r2SCAN+rVV10 predicts that 2H-NbSe2 has a barrier to sliding of 1.88 meV/Å² and a barrier to sliding, at the harder gap if there are two of 1.88 meV/Å².
r2SCAN+rVV10 gives 1T-ZrS2 in P-3m1, #164 a barrier to sliding of 2.34 meV/Å² and a barrier to sliding, at the harder gap if there are two of 2.34 meV/Å².
optB86b-vdW gives ScSe2S in Cmcm, #63 a barrier to sliding of 2.70 meV/Å² and a barrier to sliding, at the harder gap if there are two of 2.70 meV/Å².
r2SCAN+rVV10 predicts that Ba2N in P63mc, #186 has a barrier to sliding of 0.02 meV/Å² and a barrier to sliding, at the harder gap if there are two of 0.02 meV/Å².
r2SCAN+D4 gives Ge2SeS in Pmc21 a barrier to sliding of 6.99 meV/Å² and a barrier to sliding, at the harder gap if there are two of 6.99 meV/Å².
r2SCAN+rVV10 gives MnHfBr6 in R3, #146 a barrier to sliding of 1.21 meV/Å² and a barrier to sliding, at the harder gap if there are two of 1.21 meV/Å².
r2SCAN+D4 predicts that HfSe3 in P21/m, #11 has a barrier to sliding of 2.18 meV/Å² and a barrier to sliding, at the harder gap if there are two of 2.18 meV/Å².
r2SCAN+rVV10 predicts that CeTe2I2 in C2/m has a barrier to sliding of 2.31 meV/Å² and a barrier to sliding, at the harder gap if there are two of 2.31 meV/Å².
r2SCAN+rVV10 gives BiSbTe2Se2 in Cm, #8 a barrier to sliding of 2.47 meV/Å² and a barrier to sliding, at the harder gap if there are two of 2.86 meV/Å².
r2SCAN+U+rVV10 predicts that Mn(AsF6)2 in P21 has a barrier to sliding of 0.77 meV/Å² and a barrier to sliding, at the harder gap if there are two of 0.77 meV/Å².